Computed values

With DFT-HSE06, we obtain for CaVOS$_{2}$ (C2/m) a calculated band gap of 0.00 eV. With r²SCAN+U+rVV10, we obtain for BaCu$_{2}$MnBr$_{8}$ (C2/m) a calculated band gap of 0.00 eV. With rev-vdW-DF2, we obtain for InOCl (Pmmn) a calculated band gap of 2.33 eV. Calculations on Cs$_{2}$BeAlTiO$_{4}$(AsO$_{4}$) (Pc) with DFT-HSE06 yield a calculated band gap of 5.85 eV. Calculations on CsYbF$_{3}$ (Pm-3m) with HLE17 (remark: 4f levels left out) yield a calculated band gap of 9.37 eV. With DFT-HSE06, we obtain for Ca$_{4}$ZrN$_{4}$ (P-1) a calculated band gap of 2.15 eV. With DFT-HSE06, we obtain for P$_{2}$S$_{5}$ (C2/c) a calculated band gap of 2.51 eV. Calculations on rutile RuO$_{2}$ with DFT (LDA) yield a calculated band gap of 0.00 eV. When it is measured, the band gap is 0 eV (rutile, metallic, no gap). Calculations on the (10-10) SrNiCu$_{2}$Ga$_{4}$ surface (R-3m) (t$_{film}$ = 4.7 Å) with DFT-HSE06 yield a calculated band gap of 0.00 eV. With DFT-PBEsol, we obtain for Na$_{5}$AuBr$_{4}$ (C2/m) a calculated band gap of 2.91 eV. With r²SCAN+rVV10, we obtain for Na$_{5}$BaCl$_{7}$ (Cmcm) a calculated band gap of 5.45 eV. With TM, we obtain for Au$_{2}$ZnGeSe$_{4}$ (I-42m) a calculated band gap of 0.00 eV. With DD-r²SCANH with spin-orbit coupling, we obtain for Cd2ZnTe3 (Cc) a calculated band gap of 1.77 eV. With DFT-HSE06, we obtain for Na$_{2}$SrMnV$_{2}$O$_{8}$ (P2$_{1}$/c) a calculated band gap of 3.35 eV. Calculations on Si$_{3}$C (Imm2) with vdW-DF3-opt2 yield a calculated band gap of 0.00 eV. With DD-r²SCANH, we obtain for CaV$_{2}$O$_{6}$ (C2/m) ((001) in-plane biaxial strain of +2.4%) a calculated band gap of 5.49 eV.